Nd2O2S(0001) covered by Ti(0001), coincidence cell 2
functional: r²SCAN+rVV10 with HSE06 band edges
remark: this method failed a lab check: a barrier's change between two metals on one substrate; 4f levels left out
electron Schottky barrier: 0.675 eV
hole Schottky barrier: 3.22 eV

Sr3SiO5(110) covered by Mo2C(010)
functional: r²SCAN+rVV10 with HSE06 band edges
remark: this method failed a lab check: a barrier's change between two metals on one substrate
electron Schottky barrier: 2.32 eV
hole Schottky barrier: 3.29 eV

AlSb(110) with a Sn overlayer
functional: r²SCAN with HSE06 band edges
remark: this method failed a lab check: a barrier's change between two contacts on one III–V crystal; this method failed a lab check: a barrier's change between two nitrides or other such compounds on Si or Ge
electron Schottky barrier: 0.94 eV
hole Schottky barrier: 0.63 eV

GaN–a-Lu0.7Hf0.3O1.65 interface
functional: r²SCAN with hybrid band edges
remark: a learned potential made the glass; this method failed a lab check: barrier for electrons
conduction-band offset ΔEc (barrier for electrons): 1.396 eV

Sr3Sn2O7(001) covered by NiSb2(010)
functional: r²SCAN+rVV10 with HSE06 band edges
remark: this method failed a lab check: a barrier's change between two metals on one substrate
electron Schottky barrier: 0.65 eV
hole Schottky barrier: 3.48 eV

rhombohedral MoS2(0001) covered by NdS(100)
functional: r²SCAN+rVV10 with HSE06 band edges
remark: this method failed a lab check: a barrier's change between two metals on one substrate; 4f levels left out
electron Schottky barrier: 0.40 eV
hole Schottky barrier: 1.01 eV

CdZnTe2(001) with a PdIn overlayer
functional: r²SCAN with HSE06 band edges
remark: this method failed a lab check: a barrier's change between two contacts on one III–V crystal; this method failed a lab check: a barrier's change between two nitrides or other such compounds on Si or Ge
electron Schottky barrier: 0.680 eV
hole Schottky barrier: 0.796 eV

rhombohedral Al2O3(0001) covered by WSi2(101)
functional: r²SCAN+rVV10 with HSE06 band edges
remark: this method failed a lab check: a barrier's change between two metals on one substrate
electron Schottky barrier: 4.53 eV
hole Schottky barrier: 3.67 eV

Pmmn Cu3Ge(001) on P41212 TeO2(101)
functional: r²SCAN+rVV10 with HSE06 band edges
remark: this method failed a lab check: a barrier's change between two metals on one substrate
electron Schottky barrier: 1.47 eV
hole Schottky barrier: 2.65 eV

Ba2CaWO6(001) covered by TiAlN2(001) [rock salt (100)]
functional: r²SCAN+rVV10 with HSE06 band edges
remark: this method failed a lab check: a barrier's change between two metals on one substrate
electron Schottky barrier: 1.47 eV
hole Schottky barrier: 2.78 eV

amorphous Zn0.8Hf0.2O1.2 on GaN
functional: r²SCAN with hybrid band edges
remark: a learned potential made the glass; this method failed a lab check: barrier for electrons
conduction-band offset ΔEc (barrier for electrons): -0.004 eV

P42/mnm V8N(100) on Ia-3 Gd2O3(110)
functional: r²SCAN+rVV10 with HSE06 band edges
remark: this method failed a lab check: a barrier's change between two metals on one substrate; 4f levels left out
electron Schottky barrier: 1.09 eV
hole Schottky barrier: 4.30 eV